First-principles data

| Compound | Space group | Case | Method | Remark | Result |
|---|---|---|---|---|---|
| CaGe4O9 | C2 | self-trapped electron | r²SCAN | - | energy gain of the trapped state over the delocalized state 0.19 eV; level position below the CBM 2.47 eV; distortion energy E_dist 2.28 eV |
| BaSiF6 | R-3m | Al_Si | r2SCAN with HSE06 band edges | further charges may be stable | number of singly occupied orbitals in the 0 charge state 1; number of singly occupied orbitals in the -1 charge state 0.00 |
| melt-quenched amorphous Si26.2Sc6.5Ti1.7O65.6 | - | - | r²SCAN | a learned potential made the glass | form. energy -3.031 eV/atom |
| (0001)-oriented Bi2Se2S surface | R-3m | Se-terminated, with Bi beneath | r2SCAN+rVV10 | - | surface energy σ 0.15 J m-2 |
| ScAgTe2 | P-42_1m | - | r2SCAN+rVV10 | - | nearest-neighbour Ag–Te distance 2.81 Å; nearest-neighbour Sc–Te distance 2.92 Å |
| Sn6Ni3CoY | Cm | - | PBEsol+DMFT | - | largest paramagnetic-state d-shell local moment at long times 0.154 Bohr magnetons; max. instantaneous d moment 1.342 Bohr magnetons; quasiparticle mass enhancement 1.169 |
| glassy Ga0.76Zn0.24O1.38 | - | - | r2SCAN+rVV10 | a learned potential made the glass | electronic dielectric constant 3.61; static dielectric constant 11.0 |
| SnZr2 | P4/nmm | - | HSE | doubtful: it includes the strain energy of another functional's geometry | E_form -0.53 eV/atom |
| Al2In5P4As3 | R3m | +2.4% equibiaxial strain in (0001) | GGA-PBEsol | - | strain energy 11.88 meV atom⁻¹; ⟨σ_∥⟩ (tension positive) 3.065 GPa |
| Hf5PbSnB8 | P3m1 | - | r²SCAN | - | crystallographic density D_x 11.37 g/cc; atomization energy per atom 6.68 eV/atom; electronic density of states at the Fermi level N(E_F) 0.182 per eV per atom |
| Pt2IrRhLa8 | P2/m | - | r²SCAN | - | number of electrons in occupied 5d states per Ir atom 7.9; occupied Ir 5d band center relative to the Fermi level -2.98 eV; number of electrons in occupied 5d states per Pt atom 8.8; occupied Pt 5d band center relative to the Fermi level -3.93 eV |
| SnAuHf6 | Pm-3 | - | r²SCAN | - | Drude plasma energy ħΩ_p 2.27 eV; square root of the mean-square Fermi velocity 2.90 ×10⁵ m/s; product of resistivity and mean free path 31.5 ×10⁻¹⁶ Ω m² |
| AlAg | P2_1/m | - | r²SCAN | - | ε_2^inter(0.5 eV) 62; ε_2^inter(0.75 eV) 45; ε_2^inter(1 eV) 40; ε_2^inter(1.25 eV) 41; ε_2^inter(1.5 eV) 34; ε_2^inter(2 eV) 29 |
| AuTe2I | Pmma | holes | r2SCAN + spin-orbit coupling | The undoped crystal's own electrons and holes change the coefficient by 10 μV/K or more up to 10²⁰ per cm³ at 300 K, up to 10²⁰ at 600 K and up to 10²⁰ at 900 K, and the second set's often at heavier doping and lower temperature too. Those values hang on the overlap, and on giving electrons and holes the same relaxation time. r2SCAN can close a real gap. HSE06 gives these bands no gap | Seebeck coefficient (1e+18 cm⁻³ doping, 300 K) 1 μV K⁻¹; Seebeck coefficient (1e+21 cm⁻³ doping, 300 K) 21 μV K⁻¹ |
| crystalline Mo3Cd on amorphous ZrO2 with 4.5 O/nm² between them | - | - | r2SCAN with HSE06 band edges | a learned potential made the glass; doubtful | barrier height Φ_Bp 3.611 eV |
| CuSm2RbS4 | Cmcm | - | r²SCAN | - | average self-force constant of Rb 39 N/m; average self-force constant of Sm 128 N/m; average self-force constant of Cu 55 N/m; average self-force constant of S 106 N/m |